Computed values

| Formula | Symmetry | Method | Remark | Net moment per formula unit [μB] |
|---|---|---|---|---|
| PuO2(SO4) | P21/c | r2SCAN+rVV10 | the magnetic order is undecided | 2.0 |
| orthorhombic TcPd2 | Immm | PBEsol | - | 0.00 |
| Cs3PtF | R-3c | r2SCAN | - | 0.00 |
| orthorhombic CaLaNi | Cmcm | r2SCAN | - | 0.00 |